Simulation summary

Crystal & Space group & System & Theory & Remark & Result \\
\hline
Rb2BeF4 & Pnma & electrons & HSE06 + spin-orbit coupling & - & Seebeck coefficient at 600 K and a carrier concentration of 1e+18 cm⁻³ -495 μV/K; Seebeck coefficient at 600 K and a carrier concentration of 1e+19 cm⁻³ -299 μV/K; Seebeck coefficient at 600 K and a carrier concentration of 1e+20 cm⁻³ -125 μV/K \\
SiB₃ & Imma & electron carriers & r2SCAN + spin-orbit coupling & - & Seebeck coefficient at 600 K and a carrier concentration of 1e+18 cm⁻³ -612 μV/K; Seebeck coefficient at 600 K and a carrier concentration of 1e+19 cm⁻³ -414 μV/K; Seebeck coefficient at 600 K and a carrier concentration of 1e+20 cm⁻³ -224 μV/K; Seebeck coefficient at 600 K and a carrier concentration of 1e+21 cm⁻³ -65 μV/K \\
scheelite VSmO₄ & - & electron carriers & r2SCAN + spin-orbit coupling & - & Seebeck coefficient at 600 K and a carrier concentration of 1e+18 cm⁻³ -827 μV/K; Seebeck coefficient at 600 K and a carrier concentration of 1e+19 cm⁻³ -628 μV/K; Seebeck coefficient at 600 K and a carrier concentration of 1e+20 cm⁻³ -430 μV/K; Seebeck coefficient at 600 K and a carrier concentration of 1e+21 cm⁻³ -235 μV/K \\
SnSiP₃ & Pnma & electron carriers & r2SCAN + spin-orbit coupling & The undoped crystal's own electrons and holes change the coefficient by 10 μV/K or more up to 10²¹ per cm³ at 300 K, up to 10²¹ at 600 K and up to 10²¹ at 900 K, and the second set's often at heavier doping and lower temperature too. Those values hang on the overlap, and on giving electrons and holes the same relaxation time. r2SCAN can close a real gap. HSE06 gives these bands no gap & Seebeck coefficient at 600 K and a carrier concentration of 1e+18 cm⁻³ -2 μV/K; Seebeck coefficient at 600 K and a carrier concentration of 1e+19 cm⁻³ -2 μV/K; Seebeck coefficient at 600 K and a carrier concentration of 1e+20 cm⁻³ -2 μV/K; Seebeck coefficient at 600 K and a carrier concentration of 1e+21 cm⁻³ -1 μV/K \\
Cu₂O & Fd3̄m & holes & HSE06 + spin-orbit coupling & - & Seebeck coefficient at 600 K and a carrier concentration of 1e+18 cm⁻³ 663 μV/K; Seebeck coefficient at 600 K and a carrier concentration of 1e+19 cm⁻³ 466 μV/K; Seebeck coefficient at 600 K and a carrier concentration of 1e+20 cm⁻³ 278 μV/K; Seebeck coefficient at 600 K and a carrier concentration of 1e+21 cm⁻³ 139 μV/K \\
SrGa₂O₇B₂ & R32 & holes & HSE06 + spin-orbit coupling & The holes are so heavy that they may hop rather than move in bands, which the calculation assumes & Seebeck coefficient at 600 K and a carrier concentration of 1e+18 cm⁻³ 843 μV/K; Seebeck coefficient at 600 K and a carrier concentration of 1e+19 cm⁻³ 644 μV/K; Seebeck coefficient at 600 K and a carrier concentration of 1e+20 cm⁻³ 446 μV/K; Seebeck coefficient at 600 K and a carrier concentration of 1e+21 cm⁻³ 245 μV/K \\
SnTi₂Ca₂O₈ & C2/m & electron carriers & r2SCAN + spin-orbit coupling & - & Seebeck coefficient at 600 K and a carrier concentration of 1e+18 cm⁻³ -762 μV/K; Seebeck coefficient at 600 K and a carrier concentration of 1e+19 cm⁻³ -564 μV/K; Seebeck coefficient at 600 K and a carrier concentration of 1e+20 cm⁻³ -366 μV/K; Seebeck coefficient at 600 K and a carrier concentration of 1e+21 cm⁻³ -170 μV/K \\
Sm₂O₂Se & P3̄m1 & electron carriers & HSE & - & Seebeck coefficient at 600 K and a carrier concentration of 1e+18 cm⁻³ -577 μV/K; Seebeck coefficient at 600 K and a carrier concentration of 1e+19 cm⁻³ -380 μV/K; Seebeck coefficient at 600 K and a carrier concentration of 1e+20 cm⁻³ -192 μV/K; Seebeck coefficient at 600 K and a carrier concentration of 1e+21 cm⁻³ -66 μV/K \\
elpasolite-type N₂H₈NaGaF₆ & - & holes & r2SCAN + spin-orbit coupling & The holes are so heavy that they may hop rather than move in bands, which the calculation assumes & Seebeck coefficient at 600 K and a carrier concentration of 1e+18 cm⁻³ 892 μV/K; Seebeck coefficient at 600 K and a carrier concentration of 1e+19 cm⁻³ 694 μV/K; Seebeck coefficient at 600 K and a carrier concentration of 1e+20 cm⁻³ 495 μV/K; Seebeck coefficient at 600 K and a carrier concentration of 1e+21 cm⁻³ 296 μV/K \\
AgCuB₂F₈ & P3̄m1 & holes & r2SCAN + spin-orbit coupling & The undoped crystal's own electrons and holes change the coefficient by 10 μV/K or more up to 10¹⁹ per cm³ at 600 K and up to 10²⁰ at 900 K, and the second set's often at heavier doping and lower temperature too. Those values, of which some even have their sign reversed, hang on the gap, and on giving electrons and holes the same relaxation time. r2SCAN usually makes a gap too narrow. HSE06 gives these bands a gap of 3.28 eV; The holes are so heavy that they may hop rather than move in bands, which the calculation assumes & Seebeck coefficient at 600 K and a carrier concentration of 1e+19 cm⁻³ 658 μV/K; Seebeck coefficient at 600 K and a carrier concentration of 1e+20 cm⁻³ 477 μV/K; Seebeck coefficient at 600 K and a carrier concentration of 1e+21 cm⁻³ 276 μV/K \\
orthorhombic MgGeN₂ & Pna2₁ & electron carriers & r2SCAN + spin-orbit coupling & - & Seebeck coefficient at 600 K and a carrier concentration of 1e+18 cm⁻³ -412 μV/K; Seebeck coefficient at 600 K and a carrier concentration of 1e+19 cm⁻³ -221 μV/K; Seebeck coefficient at 600 K and a carrier concentration of 1e+20 cm⁻³ -75 μV/K \\
SnHgAg₂Te₃S & Cm & holes & HSE06 + spin-orbit coupling & - & Seebeck coefficient at 600 K and a carrier concentration of 1e+18 cm⁻³ 449 μV/K; Seebeck coefficient at 600 K and a carrier concentration of 1e+19 cm⁻³ 344 μV/K; Seebeck coefficient at 600 K and a carrier concentration of 1e+20 cm⁻³ 190 μV/K; Seebeck coefficient at 600 K and a carrier concentration of 1e+21 cm⁻³ 97 μV/K \\
CaFe2O4-type Y₂SrO₄ & - & electron carriers & r2SCAN + spin-orbit coupling & - & Seebeck coefficient at 600 K and a carrier concentration of 1e+18 cm⁻³ -565 μV/K; Seebeck coefficient at 600 K and a carrier concentration of 1e+19 cm⁻³ -368 μV/K; Seebeck coefficient at 600 K and a carrier concentration of 1e+20 cm⁻³ -182 μV/K; Seebeck coefficient at 600 K and a carrier concentration of 1e+21 cm⁻³ -47 μV/K \\
Ca₂S₂O₇ & P1̄ & electron carriers & HSE06 + spin-orbit coupling & - & Seebeck coefficient at 600 K and a carrier concentration of 1e+18 cm⁻³ -723 μV/K; Seebeck coefficient at 600 K and a carrier concentration of 1e+19 cm⁻³ -525 μV/K; Seebeck coefficient at 600 K and a carrier concentration of 1e+20 cm⁻³ -328 μV/K; Seebeck coefficient at 600 K and a carrier concentration of 1e+21 cm⁻³ -137 μV/K \\
AuCa₂N & Cmcm & electron carriers & HSE06 + spin-orbit coupling & - & Seebeck coefficient at 600 K and a carrier concentration of 1e+18 cm⁻³ 22 μV/K; Seebeck coefficient at 600 K and a carrier concentration of 1e+19 cm⁻³ 19 μV/K; Seebeck coefficient at 600 K and a carrier concentration of 1e+21 cm⁻³ -44 μV/K \\
SnBa₃TeS₄ & Cmcm & holes & HSE06 + spin-orbit coupling & - & Seebeck coefficient at 600 K and a carrier concentration of 1e+18 cm⁻³ 706 μV/K; Seebeck coefficient at 600 K and a carrier concentration of 1e+19 cm⁻³ 508 μV/K; Seebeck coefficient at 600 K and a carrier concentration of 1e+20 cm⁻³ 314 μV/K; Seebeck coefficient at 600 K and a carrier concentration of 1e+21 cm⁻³ 130 μV/K \\